Simulation summary

| crystal | space group | theory | result |
|---|---|---|---|
| L12 hafnium trialuminide | - | r2SCAN | volume of the unit cell 67.24 Å³; number of atoms in the cell 4 |
| Hf₄TiC₂N₃ | R3m | PET-MAD-S 1.6 (machine-learned potential) | unit cell volume (hexagonal axes, 30 atoms) 347.8 Å³ |
| 2H-tantalum disulfide | - | vdW-DF-C09 | cell volume (6 atoms) 113.0 Å³; volume per atom 18.83 Å³ |
| CoFeO₂(OH)₂ | P2₁/c | r2SCAN+U | unit cell volume 121.0 Å³; number of atoms in the cell 16 |
| bismuth zirconium tin sulfide Bi₂ZrSnS₆ | Cmc2₁ | r2SCAN+rVV10 | cell volume 4128 Å³; number of atoms in the cell 160 |
| francium potassium gold telluride FrKAu₂Te₂ | P3̄m1 | PET-MAD-S 1.6 (machine-learned potential) | volume of the conventional unit cell 206.9 Å³; number of formula units Z 1; volume per atom 34.48 Å³ |
| FrCOF₃ | P2₁/c | r2SCAN | volume of the conventional unit cell 465.4 Å³; number of formula units Z 4 |
| AlGa4N3As2 | P1 | PET-OMat-S+D3(BJ) (machine-learned potential) | volume of the conventional unit cell 149.8 Å³; number of formula units Z 1 |
| cesium potassium bismuth fluoride CsK₂BiF₆ | R3 | r2SCAN+D3(BJ)-ATM | unit cell volume (hexagonal axes) 627.5 Å³; number of atoms in the cell 30 |
| manganese iron selenide MnFe₄Se₄ | P4̄3m | r2SCAN | conventional cell volume 185.7 Å³; number of atoms in the cell 9 |
| lithium copper iodide Li₃CuI₄ | Amm2 | PET-OMat-S (machine-learned potential) | volume of the unit cell 505.3 Å³; number of formula units Z 2; volume per atom 31.58 Å³ |
| Mg4Mo3WN8 | Imm2 | PBEsol | volume of the unit cell (32 atoms) 306.6 Å³; volume per atom 9.581 Å³ |